Simulation summary

With DFT (r2SCAN), we obtain for NbRh2 (Pnma) a spectral reflectance R(λ) at 450 nm of 60 %, a spectral reflectance R(λ) at 550 nm of 59 %, a spectral reflectance R(λ) at 633 nm of 59 % and a spectral reflectance R(λ) at 650 nm of 59 %.
Calculations on CaLaPt8B2 (P6/mmm) with DFT (r2SCAN) yield a spectral reflectance R(λ) at 450 nm of 49 %, a spectral reflectance R(λ) at 550 nm of 55 %, a spectral reflectance R(λ) at 633 nm of 59 % and a spectral reflectance R(λ) at 650 nm of 58 %.
With DFT (r2SCAN), we obtain for Mg5Zr (P4/mmm) a spectral reflectance R(λ) at 450 nm of 79 %, a spectral reflectance R(λ) at 550 nm of 80 %, a spectral reflectance R(λ) at 633 nm of 78 % and a spectral reflectance R(λ) at 650 nm of 78 %.
With r2SCAN+rVV10, we obtain for CaAg2Bi2 (Cmcm) a spectral reflectance R(λ) at 450 nm of 42 %, a spectral reflectance R(λ) at 550 nm of 44 %, a spectral reflectance R(λ) at 633 nm of 59 % and a spectral reflectance R(λ) at 650 nm of 62 %.
With DFT (r2SCAN), we obtain for Ta3Ru2Rh (P4/mmm) a spectral reflectance R(λ) at 450 nm of 54 %, a spectral reflectance R(λ) at 550 nm of 54 %, a spectral reflectance R(λ) at 633 nm of 53 % and a spectral reflectance R(λ) at 650 nm of 53 %.
With DFT (r2SCAN), we obtain for Ti8CuAg3 (P4/mmm) a spectral reflectance R(λ) at 450 nm of 59 %, a spectral reflectance R(λ) at 550 nm of 61 %, a spectral reflectance R(λ) at 633 nm of 60 % and a spectral reflectance R(λ) at 650 nm of 61 %.
With DFT (r2SCAN), we obtain for LaPt3Sn (I4mm) a spectral reflectance R(λ) at 450 nm of 48 %, a spectral reflectance R(λ) at 550 nm of 53 %, a spectral reflectance R(λ) at 633 nm of 55 % and a spectral reflectance R(λ) at 650 nm of 54 %.
With DFT (r2SCAN), we obtain for CaRh4As3 (P4/mmm) a spectral reflectance R(λ) at 450 nm of 49 %, a spectral reflectance R(λ) at 550 nm of 56 %, a spectral reflectance R(λ) at 633 nm of 56 % and a spectral reflectance R(λ) at 650 nm of 55 %.
Calculations on CaAg (Pnma) with DFT (r2SCAN) yield a spectral reflectance R(λ) at 450 nm of 69 %, a spectral reflectance R(λ) at 550 nm of 71 %, a spectral reflectance R(λ) at 633 nm of 68 % and a spectral reflectance R(λ) at 650 nm of 68 %.
Calculations on HfIr7 (Fm-3m) with DFT (r2SCAN) yield a spectral reflectance R(λ) at 450 nm of 60 %, a spectral reflectance R(λ) at 550 nm of 69 %, a spectral reflectance R(λ) at 633 nm of 69 % and a spectral reflectance R(λ) at 650 nm of 69 %.
Calculations on Sr2Ru2O7 (Fd-3m) with DFT (r2SCAN) yield a spectral reflectance R(λ) at 450 nm of 29 %, a spectral reflectance R(λ) at 550 nm of 32 %, a spectral reflectance R(λ) at 633 nm of 38 % and a spectral reflectance R(λ) at 650 nm of 38 %.
With DFT (r2SCAN), we obtain for La2Pd3CuGa4 (P-4m2) a spectral reflectance R(λ) at 450 nm of 48 %, a spectral reflectance R(λ) at 550 nm of 60 %, a spectral reflectance R(λ) at 633 nm of 67 % and a spectral reflectance R(λ) at 650 nm of 67 %.